Calculated properties

We ran GGA-PBEsol on InNi3 (space group Pm-3m) (-2.4% uniaxial strain parallel to [001]) and found that its frequency of the lowest Γ-point optical mode (negative values denote imaginary frequencies) is 130.7 cm⁻¹.

We ran DFT-LDA on Sb2S2Se (space group R-3m) (at 1.5 gigapascals) and found that its frequency of the lowest Γ-point optical mode (negative values denote imaginary frequencies) is 65.97 cm⁻¹.

When Ca4PbTe5 (space group I4/mmm) is calculated with r²SCAN, the frequency of the lowest Γ-point optical mode (negative values denote imaginary frequencies) is 29.16 cm⁻¹, the direction-averaged optical dielectric constant is 8.347 and the mean long-wavelength refractive index is 2.889.

When W4La2SiGe3C2 (space group I4mm) (uniaxial [110] strain of +1.6%, laterally clamped) is calculated with r²SCAN, the frequency of the lowest Γ-point optical mode (negative values denote imaginary frequencies) is 35.28 cm⁻¹.

When ZnMgBa6Se8 (space group R32) is calculated with MACE-MPA-0 (machine-learned potential), the frequency of the lowest Γ-point optical mode (negative values denote imaginary frequencies) is 47.89 cm⁻¹.

We ran PET-OMat-S (machine-learned potential) on BAl3P2As2 (space group Pmm2) and found that its frequency of the lowest Γ-point optical mode (negative values denote imaginary frequencies) is 76.33 cm⁻¹, its orientation-averaged phonon thermal conductivity at 300 K is 26.00 W m⁻¹ K⁻¹ and its lattice thermal conductivity (κ_xx + κ_yy + κ_zz)/3 at 300 K with one isotope per element is 26.09 W m⁻¹ K⁻¹.

When Si5C (space group P3m1) is calculated with r²SCAN, the frequency of the lowest Γ-point optical mode (negative values denote imaginary frequencies) is 109.3 cm⁻¹.

We ran GFN1-xTB (tight binding) on Al2InP2As (space group P3m1) and found that its frequency of the lowest Γ-point optical mode (negative values denote imaginary frequencies) is 34.06 cm⁻¹.

When AlRuBa2O6 (space group Fm-3m) (shear strain of +3% between the [110] and [001] directions) is calculated with SevenNet-l3i5 (machine-learned potential) (remark: not the ground state), the frequency of the lowest Γ-point optical mode (negative values denote imaginary frequencies) is 126.5 cm⁻¹.

When AgLiSO4 (space group I-4) is calculated with MACE-MPA-0 (machine-learned potential), the frequency of the lowest Γ-point optical mode (negative values denote imaginary frequencies) is 68.69 cm⁻¹.

When ZnMg6O7 (space group Immm) is calculated with GGA-PBEsol, the frequency of the lowest Γ-point optical mode (negative values denote imaginary frequencies) is 121.2 cm⁻¹, the direction-averaged optical dielectric constant is 3.424, the orientation-averaged phonon thermal conductivity at 300 K is 19.16 W m⁻¹ K⁻¹, the lattice thermal conductivity (κ_xx + κ_yy + κ_zz)/3 at 300 K with one isotope per element is 20.08 W m⁻¹ K⁻¹ and the mean long-wavelength refractive index is 1.851.

When Ta2Sn2S7Se (space group P3m1) (-1.5% uniaxial strain along [11-20]) is calculated with rVV10, the frequency of the lowest Γ-point optical mode (negative values denote imaginary frequencies) is 17.40 cm⁻¹.

When 4H-Ge (space group P6_3/mmc) (shear strain of +4.5% between the [0001] and [11-20] directions) is calculated with BLYP, the frequency of the lowest Γ-point optical mode (negative values denote imaginary frequencies) is 47.16 cm⁻¹.

When AlGa3B3N7 (space group R3m) is calculated with GGA-PBEsol, the frequency of the lowest Γ-point optical mode (negative values denote imaginary frequencies) is 81.83 cm⁻¹.

We ran PET-OMat-S (machine-learned potential) on GeSi6C (space group R3m) (uniaxial [1-100] strain of +2.4%, laterally clamped) and found that its frequency of the lowest Γ-point optical mode (negative values denote imaginary frequencies) is 86.97 cm⁻¹.

We ran GGA-PBEsol on CuAgCoBr4 (space group I-4) (+3% uniaxial strain along [110], other dimensions held) and found that its frequency of the lowest Γ-point optical mode (negative values denote imaginary frequencies) is 35.24 cm⁻¹.